- Fe2 Gd1 Sb2 [I4/mmm]: PET-OMat-S (machine-learned potential) (remark: doubtful: it relaxed to a cell whose proportions differ from the given one's by over 8%) conventional cell volume 208.5 Å³, number of atoms in the cell 10
- VPd3 [Pm-3m]: r²SCAN conventional cell volume (4 atoms) 58.27 Å³, volume per atom 14.57 Å³
- Hg3 Mg1 Se1 Te3 [R3m]: GGA-PBEsol conventional cell volume (hexagonal axes) 778.9 Å³, number of atoms in the cell 24
- Au2 Mg1 O16 S4 [Fdd2]: HSE06 conventional cell volume (184 atoms) 2576 Å³
- Al2 Ga2 Li4 Se3 Te5 [P1]: PET-OMat-S (machine-learned potential) conventional cell volume 447.1 Å³, number of formula units Z 1
- Bi1 I1 Ni1 O6 [P-31c]: r²SCAN+U conventional cell volume 232.4 Å³, number of formula units Z 2, volume per atom 12.91 Å³
- La1 Pt1 Si1 Sn2 [I4mm]: MS1 conventional cell volume 226.1 Å³, number of atoms in the cell 10
- Ga1 In2 N3 Sc9 [P-3m1]: GGA-PBEsol conventional cell volume 254.4 Å³, number of formula units Z 1, volume per atom 16.96 Å³
- Mo1 Ta4 Ti1 [P-1]: HSE06 conventional cell volume 104.7 Å³, number of atoms in the cell 6
- Ag8 Sc1 [I4/mmm]: r²SCAN conventional cell volume (Z = 2) 318.7 Å³
- Eu2SrP2O8 [R-3m]: GGA-PBEsol conventional cell volume (hexagonal axes) 486.7 Å³, number of formula units Z 3, volume per atom 12.48 Å³
- Fe1 Mn1 S2 [Pna21]: r²SCAN conventional cell volume 323.0 Å³, number of formula units Z 4, volume per atom 20.19 Å³
- In3 P1 Sb2 [Pmm2]: r²SCAN conventional cell volume (Z = 2) 381.9 Å³
- Ca2 Cd1 P2 [Cmc21]: r²SCAN conventional cell volume (20 atoms) 475.0 Å³, volume per atom 23.75 Å³
- Ga1 Nb6 Sn1 [Pm-3]: PET-OMat-S (machine-learned potential) conventional cell volume 145.9 Å³, number of formula units Z 1
- Mn1 Mo3 V4 [P4/mmm]: r²SCAN conventional cell volume 112.8 Å³, number of formula units Z 1